r2SCAN shifted to the HSE06 gap + spin-orbit coupling run on tetragonal FrRb2Au3 in P4/mmm finished: calculated excess of the optical onset over the energy gap = 1.13 eV, optical absorption edge at 10 μm⁻¹ (direct transitions only) = 2.16 eV, direct-transition absorption coefficient α(589 nm) = 8.2 per μm, theoretical maximum power conversion efficiency of a 0.5 μm thick solar cell from direct absorption = 5.5 %
r2SCAN shifted to the HSE06 gap run on hexagonal DyZn3P3 in P63/mmc (remark: 4f levels left out) finished: calculated excess of the optical onset over the energy gap = 1.32 eV, optical absorption edge at 10 μm⁻¹ (direct transitions only) = 2.35 eV, direct-transition absorption coefficient α(589 nm) = 1.6 per μm, theoretical maximum power conversion efficiency of a 0.5 μm thick solar cell from direct absorption = 5.2 %
r2SCAN shifted to the HSE06 gap run on hexagonal Ag2Nb2(P2O7)3 in P63/m finished: calculated excess of the optical onset over the energy gap = 0.15 eV, optical absorption edge at 10 μm⁻¹ (direct transitions only) = 2.85 eV, direct-transition absorption coefficient α(589 nm) = 0.00 per μm, theoretical maximum power conversion efficiency of a 0.5 μm thick solar cell from direct absorption = 7.7 %
r2SCAN shifted to the HSE06 gap run on orthorhombic BiGa2RuO8 in Cmmm finished: calculated excess of the optical onset over the energy gap = 0.00 eV, optical absorption edge at 10 μm⁻¹ (direct transitions only) = 1.48 eV, direct-transition absorption coefficient α(589 nm) = 2.5 per μm, theoretical maximum power conversion efficiency of a 0.5 μm thick solar cell from direct absorption = 32.2 %
r2SCAN shifted to the HSE06 gap run on AgCuHgF6 in P42nm finished: calculated excess of the optical onset over the energy gap = 0.02 eV, optical absorption edge at 10 μm⁻¹ (direct transitions only) = 0.83 eV, direct-transition absorption coefficient α(589 nm) = 8.0 per μm, theoretical maximum power conversion efficiency of a 0.5 μm thick solar cell from direct absorption = 24.7 %
r2SCAN shifted to the HSE06 gap run on trigonal Na2PdC2 in P-3m1 finished: calculated excess of the optical onset over the energy gap = 0.42 eV, optical absorption edge at 10 μm⁻¹ (direct transitions only) = 2.11 eV, theoretical maximum power conversion efficiency of a 0.5 μm thick solar cell from direct absorption = 18.1 %
r2SCAN+U+rVV10 shifted to the HSE06 gap run on monoclinic YCrI6 in C2 finished: calculated excess of the optical onset over the energy gap = 0.24 eV, optical absorption edge at 10 μm⁻¹ (direct transitions only) = 2.27 eV, direct-transition absorption coefficient α(589 nm) = 0.00 per μm, theoretical maximum power conversion efficiency of a 0.5 μm thick solar cell from direct absorption = 17.5 %
r2SCAN shifted to the HSE06 gap run on rhombohedral Mg2Cr3TiS8 in R-3m finished: calculated excess of the optical onset over the energy gap = 0.02 eV, optical absorption edge at 10 μm⁻¹ (direct transitions only) = 1.65 eV, direct-transition absorption coefficient α(589 nm) = 6.8 per μm, theoretical maximum power conversion efficiency of a 0.5 μm thick solar cell from direct absorption = 29.5 %
r2SCAN shifted to the HSE06 gap run on monoclinic PdV2O6 in C2/m finished: calculated excess of the optical onset over the energy gap = 0.18 eV, optical absorption edge at 10 μm⁻¹ (direct transitions only) = 1.93 eV, direct-transition absorption coefficient α(589 nm) = 8.4 per μm, theoretical maximum power conversion efficiency of a 0.5 μm thick solar cell from direct absorption = 23.8 %
r2SCAN+rVV10 shifted to the HSE06 gap run on trigonal PbEu3I8 in P3m1 finished: calculated excess of the optical onset over the energy gap = 0.57 eV, optical absorption edge at 10 μm⁻¹ (direct transitions only) = 5.20 eV, direct-transition absorption coefficient α(589 nm) = 0.00 per μm, theoretical maximum power conversion efficiency of a 0.5 μm thick solar cell from direct absorption = 6.9 %
r2SCAN+rVV10 shifted to the HSE06 gap run on 2H-vanadium(IV) sulfide finished: calculated excess of the optical onset over the energy gap = 0.24 eV, optical absorption edge at 10 μm⁻¹ (direct transitions only) = 1.27 eV, direct-transition absorption coefficient α(589 nm) = 22 per μm, theoretical maximum power conversion efficiency of a 0.5 μm thick solar cell from direct absorption = 17.3 %
r2SCAN+U+rVV10 shifted to the HSE06 gap run on trigonal Mo3SeBr7 in P3m1 finished: calculated excess of the optical onset over the energy gap = 0.67 eV, optical absorption edge at 10 μm⁻¹ (direct transitions only) = 3.31 eV, direct-transition absorption coefficient α(589 nm) = 0.00 per μm, theoretical maximum power conversion efficiency of a 0.5 μm thick solar cell from direct absorption = 5.9 %
r2SCAN shifted to the HSE06 gap + spin-orbit coupling run on rhombohedral Bi2GeS4 in R-3m finished: calculated excess of the optical onset over the energy gap = 0.14 eV, optical absorption edge at 10 μm⁻¹ (direct transitions only) = 1.47 eV, direct-transition absorption coefficient α(589 nm) = 37 per μm, theoretical maximum power conversion efficiency of a 0.5 μm thick solar cell from direct absorption = 22.5 %
r2SCAN shifted to the HSE06 gap run on Pm4SmN5 in I4 (remark: 4f levels left out) finished: calculated excess of the optical onset over the energy gap = 0.16 eV, optical absorption edge at 10 μm⁻¹ (direct transitions only) = 1.07 eV, direct-transition absorption coefficient α(589 nm) = 25 per μm, theoretical maximum power conversion efficiency of a 0.5 μm thick solar cell from direct absorption = 18.4 %